r²SCAN gives BiC3Zr4 (No. 194) a magnetic moment per formula unit of 0.00 μB.

LDA gives MoRuCoAl9 (R3) (remark: another spin order may be lower) a total magnetic moment of 1.12 μB/formula unit.

r²SCAN predicts that Sb2Se6Zn3 (No. 217) has a total spin moment per formula unit of 0.00 μB.

r²SCAN gives La3SnN (Pm-3m) a M_tot per f.u. of 0.00 μ_B.

r²SCAN+rVV10 predicts that CaTi2O4 (calcium titanium oxide) (No. 63) has a total magnetic moment per formula unit of 0.00 μB.

r²SCAN predicts that Ba2Ni2Cu (P63mc) has a total magnetic moment of 0.00 μB per formula unit.

r²SCAN+rVV10 predicts that C4H14CoN2O6P2 (No. 15) has a total magnetic moment of 0.00 μB per formula unit.

r²SCAN+rVV10 gives Cs2PbNp3S8 (R3m) a magnetic moment of 0.00 μB/formula unit.

r²SCAN gives PdAl5F18 (palladium aluminum fluoride) (No. 2) (remark: the magnetic order is undecided) a total spin moment of 1.00 μB per formula unit.

r²SCAN gives CsSi2Te2Y2 (No. 164) a net magnetic moment of 0.00 μB per formula unit.

r²SCAN predicts that Ce20BiO42 (cerium bismuth oxide) (No. 147) (remark: the magnetic order is undecided) has a net magnetic moment of 1.00 μB/formula unit.

r²SCAN+rVV10 gives LuAlB4 (lutetium aluminum boride) (No. 65) a net magnetic moment of 0.00 μB/formula unit.

r²SCAN predicts that HfTi5C6 (hafnium titanium carbide) (No. 12) has a magnetic moment per formula unit of 0.00 μB.

r²SCAN+rVV10 gives SSe3Y4 (No. 221) a total spin moment of 0.00 μB per formula unit.

optB86b-vdW predicts that S5SeV2Zr (No. 8) (remark: another spin order may be lower) has a magnetic moment per formula unit of 2.02 μB.

r²SCAN0 gives Sr8CeZr7O24 (strontium cerium zirconium oxide) (No. 2) a total spin moment of 0.00 μB/formula unit.

r²SCAN gives YZn3N3 (P63/mmc) a net moment per formula unit of 0.00 μB.

PBEsol+SOC gives Cu2MnSSe3Si (No. 8) (remark: another spin order may be lower) a magnetic moment per formula unit of 5.00 μB.

GGA-PBEsol gives Li2FeO2 (Immm) (remark: other calculations of this phase find no net moment) a total spin moment per formula unit of 2.0 μB.

revPBE predicts that the Fe-Pd-Pt-Ni compound Fe3PdPt3Ni5 (No. 47) (remark: another spin order may be lower) has a magnetic moment per formula unit of 13.74 μB.

r²SCAN+rVV10 gives lead chloroiodide (No. 129) a magnetic moment per formula unit of 0.00 μB.

r²SCANh predicts that CsGe2Te3Tl (No. 198) has a total magnetic moment of 0.00 μB/formula unit.

HSE predicts that C6H18Cr2N12 (No. 148) (remark: another spin order may be lower) has a total magnetic moment per formula unit of 6.00 μB.

r²SCAN+U+rVV10 gives haydeeite (Cl2Cu3H6MgO6) (remark: the magnetic order is undecided) a net moment of 3.00 μB/formula unit.

r²SCAN+U predicts that RbCo2F6 (P4/nmm) has a magnetic moment per formula unit of 1.00 μB.

LDA gives Y2Co5As2 (P4/mmm) (remark: another spin order may be lower) a magnetic moment per formula unit of 0.55 μB.

r²SCAN+rVV10 predicts that RhSbSe (No. 198) has a total spin moment of 0.00 μB/formula unit.

r²SCAN gives Li15MnNO7 (No. 6) a magnetic moment of 0.00 μB per formula unit.

r²SCAN+U+rVV10 gives Cs2CoMoCl6 (cesium cobalt molybdenum chloride) (No. 13) a magnetic moment of 0.00 μB per formula unit.

r²SCAN gives rosiaite-type calcium metaantimonate a net moment of 0.00 μB/formula unit.

r²SCAN+rVV10 predicts that F2Fe2OPb2S2 (No. 139) (remark: another spin order may be lower) has a net magnetic moment of 8.00 μB/formula unit.

GGA-PBEsol predicts that TiCoSi (titanium cobalt silicide) (No. 62) has a total magnetic moment per formula unit of 0.00 μB.